Simulation summary

- Y2Al3Si2 (C2/m): DFT-r2SCAN mean onsite force constant of the yttrium atoms 151 N/m, mean onsite force constant of the aluminum atoms 87 N/m, mean onsite force constant of the silicon atoms 144 N/m
- CrSnSbO6 (P42nm): r2SCAN+U mean onsite force constant of the chromium atoms 356 N/m, mean onsite force constant of the tin atoms 432 N/m, mean onsite force constant of the antimony atoms 567 N/m, mean onsite force constant of the oxygen atoms 256 N/m
- Rb2P3 (Fmmm): r2SCAN+rVV10 mean onsite force constant of the rubidium atoms 31 N/m, mean onsite force constant of the phosphorus atoms 159 N/m
- DyPtSb (F-43m): DFT-r2SCAN mean onsite force constant of the dysprosium atoms 160 N/m, mean onsite force constant of the platinum atoms 109 N/m, mean onsite force constant of the antimony atoms 134 N/m
- Rb2AgF5 (P4/mmm): DFT-r2SCAN mean onsite force constant of the rubidium atoms 26 N/m, mean onsite force constant of the silver atoms 414 N/m, mean onsite force constant of the fluorine atoms 81 N/m
- PtSnS4 (C2/m): r2SCAN+rVV10 mean onsite force constant of the platinum atoms 355 N/m, mean onsite force constant of the tin atoms 194 N/m, mean onsite force constant of the sulfur atoms 154 N/m